{"formula": "monoclinic Hf₂Y₃N₄", "sg": "C2/m", "xc": "the bands' velocities (r2SCAN, with PBEsol's spin-orbit correction)", "plasma frequency (r2SCAN, with any SOC correction) [eV]": 2.77}
{"formula": "tetragonal Zn₂PtPd", "sg": "P4/mmm", "case": "spin-orbit: if heavy", "xc": "the bands' velocities (r2SCAN, with PBEsol's spin-orbit correction)", "plasma frequency (r2SCAN, with any SOC correction) [eV]": 7.07}